Q: What does PBEsol+DMFT give for Sr2Ti2Bi2OF2 (I4/mmm)?
A: The electronic heat capacity coefficient γ is 14.895 mJ/(mol K²).

Q: What does DFT (r2SCAN) give for YRh2Ge2 (P4/nmm, No. 129)?
A: The energy above hull is 40 meV/atom, the cohesive energy is 5.47 eV/atom, the states at Fermi level is 0.53 per eV per atom, the unenhanced Sommerfeld coefficient is 6.25 mJ/(mol K²) and the density is 8.34 g/cm³.

Task: estimate the PBEsol+DMFT result for the (001) face of Hf2V2C3 (C2/m, No. 12) (10.0 Å film).
Answer: electronic heat capacity coefficient γ 20.552 mJ/(mol K²)

Q: What does DFT-PBEsol give for In4As3Bi (P-43m, No. 215)?
A: The lowest optical phonon at the zone centre (negative if imaginary) is 35.94 cm⁻¹, the mean linear thermal expansion coefficient at 300 K is 5.264 10⁻⁶/K, the mean Grüneisen parameter at 300 K is 0.593, the heat capacity at constant pressure at 300 K is 192.56 J/(mol K) and the entropy at 298.15 K is 338.88 J/(mol K).